Computed values

vdW-DF3-opt2 predicts that Si5C (I-4m2, tetragonal) has a ΔEf of 0.22 eV atom⁻¹.
revTPSS predicts that smithsonite (ZnCO3) has a ΔEf of -1.37 eV atom⁻¹. Measurements on it find a formation enthalpy of -817 kJ/mol, or -1.694 eV/atom (smithsonite, 298.15 K).
SCAN+rVV10 predicts that TiAg3 (P63/mmc, hexagonal) has a ΔEf of 0.10 eV atom⁻¹.
DFT (LDA) gives Cu2AlGaSe2Te2 (C2, monoclinic) a ΔEf of -0.40 eV atom⁻¹.